First-principles data

formula  symmetry  case  method  remark  result  observed
monoclinic HgC₄N₂H₄Cl₂  C2/m  -  r2SCAN+rVV10  -  max. phonon frequency 3192 1/cm; average phonon frequency ⟨ω⟩ 912 1/cm; Debye temp. (from avg. phonon frequency) 1750 K; largest gap in the phonon spectrum 1555 1/cm; zero-point energy (ZPE) 169.6 meV atom⁻¹; mass-specific isochoric heat capacity at 298 K 0.451 J/g·K  -
orthorhombic Ca₂Ag₃Al  Fmmm  -  DFT-r2SCAN  -  number of electrons in occupied 4d states per Ag atom 9.9; DOS-weighted average of E − EF over occupied Ag 4d states -4.96 eV; number of electrons in occupied 3p states per Al atom 3.0; DOS-weighted average of E − EF over occupied Al 3p states -1.87 eV  -
Fe2O(PO4)  C2/c  at 600 K  r2SCAN+U  -  κ_lat (a axis) 2.8 W/(m·K); κph ∥ b 2.7 W/(m·K); phonon thermal conductivity parallel to c 2.2 W/(m·K)  -
beta-Si₃N₄  P6₃/m  silicon–vacancy complex (Si(N)–V(N))  DFT-r2SCAN  Si_N–v_N(-4) may not be converged; at or just beyond a band edge in HSE06  (3−/4−) defect level above the top of the valence band 5.11 eV  -
rhombohedral YNiCuAl  R3m  -  DFT-r2SCAN  -  EFG Vzz (Cu) 7.25 ×10²¹ V/m²; quadrupole asymmetry parameter for copper 0.00; magnitude of the Cu quadrupole coupling constant 38.6 MHz; highest NQR transition frequency for Cu 19.3 MHz; EFG Vzz (Al) 3.95 ×10²¹ V/m²; quadrupole asymmetry parameter for aluminum 0.00  -
hexagonal KTlO₂  P6₃/mmc  -  AK13  -  calculated Eg 1.91 eV  -
triclinic RbAuI₆  P1̄  -  r2SCAN+rVV10 shifted to the HSE06 gap  -  refractive index extrapolated to infinite wavelength 2.65; electronic contribution to the dielectric constant 7.03; refractive index at 589 nm 3.69; long-wavelength Δn 0.424; Δn(589 nm) 0.974; optical absorption edge at 1 μm⁻¹ (direct transitions only) 1.67 eV  -
MgZn3TeSe3  Pm  -  AM05  -  V/N 25.0 Å^3/atom  -
monoclinic MgTi₂O₂(PO₄)₂  P2₁/c  erbium incorporated on the magnesium sublattice (Er(Mg))  r2SCAN with HSE06 band edges  further charges may be stable  ZPL (h⁺ capture at q = 0) 3.90 eV; structural relaxation energy after a defect of charge 0 captures a hole 0.92 eV; ⟨ħω⟩ (h⁺ capture, initial q = 0) 100 meV; Huang–Rhys factor (lower bound) for hole capture in the 0 charge state 9.2; classical hole capture barrier (q = 0) 2.40 eV; Eem (radiative h⁺ capture, initial charge 0) 2.98 eV  -
corundum-type Ga₂O₃  -  -  DFT-r2SCAN  -  phononic thermal conductivity κph parallel to the crystallographic a axis at room temperature from the BTE at the r2SCAN level 14.18 W/(m·K); r2SCAN lattice thermal conductivity κL in the b direction at room temperature from the phonon Boltzmann equation 14.18 W/(m·K); c-axis κ_lat at room temperature from first-principles Boltzmann transport (r²SCAN) 16.97 W/(m·K); r2SCAN BTE mean free path Λ50 at 50% thermal conductivity accumulation at room temperature 60.3 nm; average LTC at room temperature excluding isotope scattering, from r2SCAN Boltzmann transport calculations 15.23 W/(m·K); relative weight of four-phonon processes in the scattering of heat-conducting phonons at room temperature (r2SCAN Boltzmann transport) 5.0 %  Ga2O3 (β, C2/m): thermal conductivity = 21 W/(m K), thermal conductivity = 0.2 W/(cm K)
YNiRh  Imma  -  DFT-r2SCAN  -  shear elastic modulus 51.0 GPa; Young's modulus (Y) 137 GPa; Poisson ratio (ν) 0.35; D_calc 8.51 g/cm^3; incompressibility K 148 GPa; universal elastic anisotropy (AU) 0.35  -
monoclinic Na₂YNpTe₄  P2/m  -  r2SCAN+rVV10  -  EFG Vzz (Y) -0.23 ×10²¹ V/m²; quadrupole asymmetry parameter for yttrium 0.71  -
monoclinic TiWO₃  C2/m  -  r2SCAN+D3(BJ)  -  V/N 10.5 Å^3/atom  -
hexagonal Ga₃Ge  P6₃/mmc  -  DFT-r2SCAN  -  σ_abs/V for a small spherical nanoparticle in water at λ = 400–700 nm 1.8 μm²/μm³; σ_abs/V for a small spherical nanoparticle in water at λ = 700–1350 nm 0.51 μm²/μm³  -
RbBeP  P63/mmc  -  revTPSS  -  formation energy -0.39 eV/atom  -
cubic Ni₅Se₈  F4̄3m  -  DFT-r2SCAN  metallic, and in good metals electrons carry most of the heat  Pugh ratio (K/G) 2.57; compressional wave velocity 4.14 km s⁻¹; transverse speed of sound 2.10 km s⁻¹; mean sound velocity vm 2.35 km s⁻¹; TD 264 K; minimal lattice thermal conductivity (k_min) 0.66 W/(m·K)  -